[r2SCAN+rVV10] ordered Ba0.75Sr0.25S in P4/mmm: splitting of the top two valence bands = 0.00 eV